Calculated properties

Task: estimate the r2SCAN result for Sc2SeS2 in Pm.
Answer: mean distance from Se to its 3 nearest neighbours 2.699 Å and mean distance from S to its 3 nearest neighbours 2.543 Å